DFT results

Al₅Mo in #155 was studied in PBEsol+DMFT, where its electronic specific heat coefficient equals 3.972 mJ/(mol K²).
Within PBEsol+DMFT, PdTeSe₄ in #12 is found to have an electronic specific heat coefficient of 3.780 mJ/(mol K²).
Al₆Ga₂Rh in #189 was studied in PBEsol+DMFT, where its electronic specific heat coefficient equals 5.022 mJ/(mol K²).
Within PBEsol+DMFT, RuCo₈ in #139 is found to have an electronic specific heat coefficient of 95.67 mJ/(mol K²).
Within PBEsol+DMFT, CoIrZr in #74 is found to have an electronic specific heat coefficient of 11.343 mJ/(mol K²).
Co₄CuFeSc₂C₂ in #139 (under 8 GPa) was studied in PBEsol+DMFT, where its electronic specific heat coefficient equals 21.02 mJ/(mol K²).
Within PBEsol+DMFT, Ti₂MgO₄ in #63 (-3% (001) biaxial strain) is found to have an electronic specific heat coefficient of 7.630 mJ/(mol K²).
Within PBEsol+DMFT, CoSi in Pmmn is found to have an electronic specific heat coefficient of 7.992 mJ/(mol K²). Measurements on CoSi (P213) find a Sommerfeld coefficient of 1.3 mJ/(mol K²).
Co₃Si in #63 was studied in PBEsol+DMFT, where its electronic specific heat coefficient equals 48.16 mJ/(mol K²).
Within PBEsol+DMFT, the (100) facet of Rh₂CaSi₂ in #139 (film thickness 4.0 Å) is found to have an electronic specific heat coefficient of 4.585 mJ/(mol K²).
Within PBEsol+DMFT, CuAgPdO₄ in #74 (-1% (001) biaxial strain) is found to have an electronic specific heat coefficient of 17.164 mJ/(mol K²).
Within PBEsol+DMFT, TiHf₂Mg in #123 is found to have an electronic specific heat coefficient of 11.652 mJ/(mol K²).
NiAl in R-3m was studied in PBEsol+DMFT, where its electronic specific heat coefficient equals 2.014 mJ/(mol K²).
Within PBEsol+DMFT, PdErAsP in #129 is found to have an electronic specific heat coefficient of 6.972 mJ/(mol K²).
Zr2PdAl in P4/mmm was studied in PBEsol+DMFT, where its electronic specific heat coefficient equals 6.420 mJ/(mol K²).
hexagonal Cr₂N (-2.4% [0001] uniaxial strain, lateral dimensions fixed) was studied in PBEsol+DMFT, where its electronic specific heat coefficient equals 11.064 mJ/(mol K²).
NiCaBa in #11 (uniaxially strained by -1% along [100]) was studied in PBEsol+DMFT, where its electronic specific heat coefficient equals 3.861 mJ/(mol K²).
Ru₂SiGe₃ in #156 (lattice parameters set to Sn₂SiGe₃ values) was studied in PBEsol+DMFT (remark: doubtful: a control may not isolate what it is meant to, or may not be quite as described), where its electronic specific heat coefficient equals 8.574 mJ/(mol K²).
Within PBEsol+DMFT, MgSc2Co2 in Immm (at 1.5 GPa) is found to have an electronic specific heat coefficient of 10.330 mJ/(mol K²).
Within PBEsol+DMFT, NbHf₂Ge₂ in #127 is found to have an electronic specific heat coefficient of 5.035 mJ/(mol K²).
Within PBEsol+DMFT, W₅TaTi₂ in #12 (+3% (001) biaxial strain) is found to have an electronic specific heat coefficient of 16.200 mJ/(mol K²).
Within PBEsol+DMFT, NiCo₂Ta in #119 is found to have an electronic specific heat coefficient of 36.484 mJ/(mol K²).
TiIrCoCu in F-43m (on the lattice of TiIrCoAl) was studied in PBEsol+DMFT, where its electronic specific heat coefficient equals 14.040 mJ/(mol K²).
Within PBEsol+DMFT, GaZnCoIr in #216 is found to have an electronic specific heat coefficient of 4.480 mJ/(mol K²).
The (112̄0) facet of CuCo₃Ru in #160 (film thickness 3.8 Å) was studied in PBEsol+DMFT, where its electronic specific heat coefficient equals 114.40 mJ/(mol K²).
Within PBEsol+DMFT, Mn3Co5 in Pmm2 is found to have an electronic specific heat coefficient of 43.160 mJ/(mol K²).
The (100) facet of Ni₂SrSi₂N in #139 (film thickness 7.6 Å) was studied in PBEsol+DMFT (remark: doubtful: the k-mesh, or the interpolation on it, may be too coarse), where its electronic specific heat coefficient equals 8.178 mJ/(mol K²).
In₂Ru in #123 was studied in PBEsol+DMFT, where its electronic specific heat coefficient equals 3.453 mJ/(mol K²).
Nb₂ScO₆ in #2 was studied in PBEsol+DMFT, where its electronic specific heat coefficient equals 13.788 mJ/(mol K²).
IrMn₃ in #139 was studied in PBEsol+DMFT, where its electronic specific heat coefficient equals 33.892 mJ/(mol K²).
Within PBEsol+DMFT, Mo₂ZrN in #129 is found to have an electronic specific heat coefficient of 5.344 mJ/(mol K²).
Au₂PtPd₃Hf₂ in #21 was studied in PBEsol+DMFT, where its electronic specific heat coefficient equals 5.488 mJ/(mol K²).